r2SCAN and r2SCAN+rVV10 gives potassium lanthanum sulfide (KLaS2) (#166) an ε(0) of 11.6.